| Compound | Symmetry | Method | Remark | Result |
|---|---|---|---|---|
| tetragonal Ti4HfC4 (titanium hafnium carbide) | I4/m, #87 | HSE06 | - | conventional cell volume 209.7 Å³; number of atoms in the cell 18 |
| rhombohedral SrLa2PbO6 (strontium lanthanum lead oxide) | R-3, #148 | HSE06 | - | unit cell volume (hexagonal axes, 30 atoms) 499.4 Å³; volume per atom 16.65 Å³ |
| Ti3CN2 | Cmmm | GGA-PBEsol | - | unit cell volume (Z = 4) 228.4 Å³; volume per atom 9.517 Å³ |
| monoclinic CaEuBr4 (calcium europium bromide) | P2/m, #10 | r²SCAN+rVV10 | - | volume of the unit cell (6 atoms) 202.3 Å³; volume per atom 33.72 Å³ |
| AsAlN2 | P3m1 | GGA-PBEsol | - | volume of the unit cell (Z = 1) 54.66 Å³ |
| tetragonal intermetallic KIn4 | I4/mmm, #139 | GGA-PBEsol | - | volume of the unit cell 292.8 Å³; number of formula units Z 2; volume per atom 29.28 Å³ |
| trigonal Y3Sc2BN6 | P3m1, #156 | GGA-PBE | - | unit cell volume 145.0 Å³; number of atoms in the cell 12 |
| cubic rubidium metaborate | Fd-3m, #227 | LDA | - | cell volume 328.3 Å³; number of atoms in the cell 32; volume per atom 10.26 Å³ |
| Sr6RhAu2 | P21/c | r²SCAN | - | cell volume V 666.5 Å³; number of formula units Z 2 |
| rhombohedral Li2ZrMoO6 (lithium zirconium molybdenum oxide) | R3, #146 | GGA-PBE | - | unit cell volume (hexagonal axes) 331.3 Å³; number of atoms in the cell 30; volume per atom 11.04 Å³ |
| tetragonal K2CuMnBr6 (potassium copper manganese bromide) | P4/mbm, #127 | r²SCAN+U+rVV10 | - | cell volume 545.4 Å³; number of atoms in the cell 20; volume per atom 27.27 Å³ |
| tetragonal intermetallic LaRuIn5 | P4/mmm, #123 | MS1 | - | cell volume (Z = 1) 167.3 Å³ |
| orthorhombic intermetallic IrFeZn6 | Pmm2, #25 | r²SCAN+rVV10 | not the ground state | cell volume 106.4 Å³; number of formula units Z 1 |
| tetragonal CrSI | P42/mmc, #131 | r²SCAN+rVV10 | - | cell volume V (12 atoms) 289.6 Å³; volume per atom 24.13 Å³ |
| chalcopyrite zinc tin nitride | - | r²SCAN+SOC | - | volume of the unit cell 215.6 Å³; number of formula units Z 4 |
| monoclinic intermetallic Cu2Ag5In3 | Pm, #6 | MACE-MPA-0 (machine-learned potential) | - | volume of the unit cell 192.8 Å³; number of atoms in the cell 10 |